Crystal, Space group, Case, Functional, K0 [GPa]
ScNbC2, R-3m, -, DFT-r2SCAN, 235
orthorhombic MnN₃Th₂, Immm, -, DFT-r2SCAN, 203
orthorhombic scandium(III) selenide, Fddd, -, DFT-r2SCAN, 52
monoclinic Mo₇V₅, C2/m, -, DFT-r2SCAN, 242
tetragonal Ga₃NiRh₂, P4/mmm, -, DFT-r2SCAN, 198
orthorhombic Ba₂In₂O₁₀SSi₃, Pca2₁, -, DFT-r2SCAN, 90
orthorhombic GaMg₂N₄Sb, Pmn2₁, -, DFT-r2SCAN, 143
hexagonal HfN₆Nb₄Ta, P6̄m2, -, DFT-PBEsol, 333
rhombohedral Co₃Lu₂Ru, R3̄m, no spin, DFT-r2SCAN, 169
hexagonal C₃SiZr₄, P6₃/mmc, -, DFT-r2SCAN, 186
K2Co(CO3)2·4H2O, P21/c, -, r2SCAN+U+rVV10, 34
tetragonal AuHf₂W, P4/mmm, -, DFT-r2SCAN, 165
orthorhombic Ca₂GeIn, Amm2, -, DFT-r2SCAN, 43
cubic Li₂SiZn, F4̄3m, -, PET-OMat-S (machine-learned potential), 57
BaAuZn2Ga, I4mm, -, DFT-r2SCAN, 60
BaZnS2, Pnma, -, r2SCAN+rVV10, 56
rhombohedral CaHfN₂, R3̄m, -, DFT-r2SCAN, 181
Al2SbAs, P-6m2, 3 + 3 superlattice, PET-OMAD-S (machine-learned potential), 70
rhombohedral BiScTe₃, R3m, -, r2SCAN+rVV10, 31
monoclinic ClFO₉Pb₂Ti₄, Cm, -, SevenNet-0 (machine-learned potential), 93